Computed values

ZrRuAg2 in P4/mmm was studied in PBEsol+DMFT, where its Sommerfeld coefficient γ equals 1.252 mJ/(mol K²).